Compound & Symmetry & System & Theory & Remark & Result \\
\hline
UNi2P2 & I4/mmm & - & r2SCAN meta-GGA & - & 450 nm reflectance 41 %; 550 nm reflectance 51 %; 633 nm reflectance 56 %; 650 nm reflectance 56 % \\
MnCs3Cl5 & I4/mcm, #140 & - & r2SCAN+U+rVV10 & - & Cs-projected ⟨ωph⟩ 56 cm-1; Mn-projected ⟨ωph⟩ 176 cm-1; Cl-projected ⟨ωph⟩ 130 cm-1 \\
Ga3Ir2Ni3 & Cmmm, #65 & - & r2SCAN meta-GGA & - & interband contribution to ε2 at 3 eV 11; interband contribution to ε2 at 5 eV 7.6 \\
Hf(0001) bonded to C-terminated Ti3AlC(111) & - & - & r2SCAN+rVV10 & - & work of separation 4.63 J/m2; effective work of adhesion min(W_sep, 2γ_metal) 4.33 J/m2; contact angle 0 degrees; interfacial separation 1.25 Å \\
MnHg7Cu8Ag8Ge8S32 & I-4, #82 & - & r2SCANh & - & ΔHf -0.4 eV/atom \\
La2CaBaSe4 & P2/m, #10 & - & r2SCAN+rVV10 & - & Re εr at 633 nm wavelength 1.3; Im(ε) at 633 nm 2.1 \\
Cu2Co2Nb3 & I4/mmm, #139 & under an applied pressure of 3 GPa & r2SCAN meta-GGA & - & lattice constant a 3.170 Å; lattice parameter c 19.49 Å; crystallographic density Dx 8.881 g/cm^3; avg. NN distance rNN 2.549 Å; Nb-site bond length averaged over the 14 nearest neighbours 2.856 Å \\
Bi2AgSe3Cl & P21/m, #11 & Cl vacancy defect & HSE06 hybrid DFT & - & (+/0) CTL above the VBM 1.10 eV; (+/0) CTL below the CBM 0.00 eV \\
Tb7CoI12 & R-3 & at 300 K & r2SCAN+rVV10 & - & intragrain lattice thermal conductivity along a for a grain size of 100 nm 0.49 W/(m K); lattice contribution to the thermal conductivity along b within one grain of size 100 nm 0.49 W/(m K); grain-interior phonon thermal conductivity parallel to c at 100 nm grain size 0.54 W/(m K) \\
Tl2KPO4 & Pmn21, #31 & - & r2SCAN+rVV10 & - & E_exf per unit area 14.4 meV Å⁻²; E_exfoliation 38 meV atom⁻¹; exfoliation energy E_exf referenced to a more stable stacking sequence 19.4 meV Å⁻²; monolayer ionization energy 5.14 eV \\
VMg4O5 & I4/m, #87 & - & LDA+SOC & not the ground state; doubtful & mh* (harmonic average over directions) 2.539 m0 \\
Sr5Se4S & I4/mmm & - & r2SCAN+rVV10 & - & volume per atom 30 Å³/atom \\
NiRa2PoO6 & R-3m, #166 & - & r2SCAN meta-GGA & - & average spin moment ms per Ni site including the moments it induces 1.87 μB \\
CrMo2Si & P42/mmc, #131 & - & r2SCAN meta-GGA & - & mean atoms-in-molecules (AIM) charge on Mo 0.13 e; mean atoms-in-molecules (AIM) charge on Cr 0.45 e; mean atoms-in-molecules (AIM) charge on Si -0.71 e \\
CdRb3Br5 & I4/mcm, #140 & - & r2SCAN+rVV10 & - & effective mass of holes in the a–b plane 4.4 m0; hole effective mass along c 6.1 m0 \\
BeCeGeH & P4/nmm, #129 & - & r2SCAN meta-GGA & - & saturation magnetization 0.19 T; degree of spin polarisation at the Fermi energy 58 % \\
GaCuRhTi & F-43m, #216 & - & r2SCAN meta-GGA & - & rigidity modulus 42.6 GPa; elastic modulus (E) 118 GPa; Poisson ratio 0.39; crystallographic density Dx 8.55 g/cm^3; bulk modulus (K) 180 GPa; universal anisotropy index A^U 4.2 \\
SnAg2Au2Sb & R3m, #160 & - & r2SCAN meta-GGA & - & theoretical band-gap energy 0.0 eV \\
CrLa6Ge2Se14 & P1, #1 & - & r2SCAN+rVV10 & - & effective mass of electrons 2.30 m0 \\
Al2B4N5Sb & R3, #146 & at the lattice parameters of Al2B4N5As & MS2 & - & theoretical lowest direct band-gap energy E_dir 3.040 eV \\
Cu3Hf5 & P4/mmm, #123 & - & r2SCAN meta-GGA & metallic, and in good metals electrons carry most of the heat & B/G 2.28; longitudinal sound velocity vL 4.01 km s⁻¹; transverse acoustic velocity 2.11 km s⁻¹; average speed of sound 2.36 km s⁻¹; Debye temperature 268 K; minimum lattice thermal conductivity κ_min 0.67 W/(m K) \\
NiGeS & P213, #198 & temperature: 300 & Boltzmann equation in r2SCAN+rVV10 & - & isotropic average of the lattice thermal conductivity tensor at 300 K (Boltzmann transport, r2SCAN meta-GGA) 18.76 W/(m K); κ_lat along the lowest-conductivity axis (T = 300 K, BTE, r²SCAN) 18.76 W/(m K); r2SCAN Boltzmann-transport lattice thermal conductivity anisotropy (highest/lowest direction) at 300 K 1.00; ⟨Γ/ω⟩ (phonon BTE, r2SCAN, 300 K) 0.40 %; relative coherence contribution to the lattice thermal conductivity at 300 K (BTE, r2SCAN) 1.00 % \\
CaPF7 & P-1, #2 & - & r2SCAN meta-GGA & - & vibrational contribution to the free energy at 50 K 71 meV atom⁻¹; vibrational contribution to the free energy at 100 K 69 meV atom⁻¹; vibrational contribution to the free energy at 200 K 59 meV atom⁻¹; vibrational contribution to the free energy at 298 K 42 meV atom⁻¹; vibrational contribution to the free energy at 600 K -45 meV atom⁻¹; vibrational contribution to the free energy at 1000 K -214 meV atom⁻¹ \\
Al5ZnS8 & F-43m, #216 & - & r2SCAN meta-GGA & - & electron occupation of the 3d subshell per zinc atom 10; centre of gravity of the occupied Zn 3d states with respect to the Fermi energy -9.34 eV; electron occupation of the 3p subshell per aluminum atom 1.6; electron occupation of the 3p subshell per sulfur atom 4.8; centre of gravity of the occupied S 3p states with respect to the Fermi energy -5.90 eV \\